PBEsol+SOC run on Ru2IrO6, (0001) film, about 8 Å thick ({111} on the underlying cubic axes) finished: near-Fermi-level density of states (DOS, window half-width ≈ 0.2 eV) = 0.388 states/eV per atom
r2SCAN+rVV10 run on α-Ta(100) grown on enargite-type Cu₃PSe₄(110) finished: minimum distance across the interface d_min = 2.54 Å, potential step due to the interface dipole = -0.67 eV